Computed values

ordered Ga0.75Al0.25Se in P63mc
functional: r2SCAN+rVV10
volume of the unit cell: 394.2 Å³
number of atoms in the cell: 16
volume per atom: 24.64 Å³

FeSiO3 in C2/c
functional: HSE06
volume of the unit cell: 451.2 Å³
number of formula units Z: 8